DFT results

With r²SCAN, we obtain for Hf1 Ru1 Ti2 (P4/mmm) an ε_2^inter(3 eV) of 19 and an ε_2^inter(5 eV) of 10.
Calculations on Ag2 Hg1 S2 Sn1 Te2 (Fmm2) with r²SCAN+rVV10 yield an ε_2^inter(0.5 eV) of 2.1, an ε_2^inter(0.75 eV) of 3.1, an ε_2^inter(1 eV) of 4.1, an ε_2^inter(1.25 eV) of 3.6, an ε_2^inter(1.5 eV) of 3.9 and an ε_2^inter(2 eV) of 6.2.
Calculations on Ca2 Ga1 Ge2 (P4/mbm) with r²SCAN yield an ε_2^inter(3 eV) of 13 and an ε_2^inter(5 eV) of 5.6.
Calculations on Cu1 In1 Mg2 (I4/mmm) with r²SCAN yield an ε_2^inter(3 eV) of 7.2 and an ε_2^inter(5 eV) of 2.4.